First-principles data

At the DFT-HSE06 level, Cl on O's site in amorphous Y2O3 (mean over sites) (remark: this method missed its lab check; a learned potential made the glass; only 1 of 6 sites gave a value) shows a -1 → 0 charge transition level above the valence band top, atoms fixed in the relaxed structure of charge state -1 of 3.81 eV and a -1 → 0 charge transition level below the conduction band bottom, atoms fixed in the relaxed structure of charge state -1 of 1.29 eV.

At the DFT-HSE06 level, C at the Al position in glassy Zr0.1818Al0.1818O0.6364 (mean across sites) (remark: this method missed its lab check; a learned potential made the glass; only 3 of 6 sites gave a value) shows a -1 → 0 charge transition level above the valence band top, atoms fixed in the relaxed structure of charge state -1 of 0.64 eV and a -1 → 0 charge transition level below the conduction band bottom, atoms fixed in the relaxed structure of charge state -1 of 4.71 eV.

At the DFT-HSE06 level, Pb at the Hf position in glassy Hf0.1818Si0.1818N0.1818O0.4545 (mean across sites) (remark: this method missed its lab check in oxides; a learned potential made the glass; only 1 of 6 sites gave a value) shows a +1 → 0 charge transition level above the valence band top, atoms fixed in the relaxed structure of charge state +1 of 1.67 eV and a +1 → 0 charge transition level below the conduction band bottom, atoms fixed in the relaxed structure of charge state +1 of 2.64 eV.

According to DFT-HSE06, Cl on N's site in amorphous AlN (mean over sites) (remark: this method missed its lab check in oxides; a learned potential made the glass; only 1 of 6 sites gave a value) has a +1 → +2 charge transition level above the valence band top, atoms fixed in the relaxed structure of charge state +1 of 1.77 eV and a +1 → +2 charge transition level below the conduction band bottom, atoms fixed in the relaxed structure of charge state +1 of 1.96 eV.

According to DFT-HSE06, a Hf vacancy in glassy Hf0.3333O0.6667 (mean across sites) (remark: this method missed its lab check; a learned potential made the glass) has a -3 → -4 charge transition level above the valence band top, atoms fixed in the relaxed structure of charge state -3 of 3.67 eV and a -3 → -4 charge transition level below the conduction band bottom, atoms fixed in the relaxed structure of charge state -3 of 1.94 eV.